Simulation summary

According to r²SCAN, Co2Rh (Cm) has a volume magnetization μ0M of 1.49 T and a spin polarization of the density of states at the Fermi level of -58 %.
According to r²SCAN+U, SrNi4O8 (R-3m) has a F_vib(50 K) of 77 meV atom⁻¹, a F_vib(100 K) of 76 meV atom⁻¹, a F_vib(200 K) of 70 meV atom⁻¹, a F_vib(298 K) of 58 meV atom⁻¹, a F_vib(600 K) of -14 meV atom⁻¹ and a F_vib(1000 K) of -164 meV atom⁻¹.
At the r²SCAN+U level, Ca15NiIr4O24 (P2) shows an on-site magnetic moment m_Ni of -1.66 μB.
According to r²SCAN, C15 Laves phase CeMg2 has a DOS(EF) of 0.94 per eV per atom.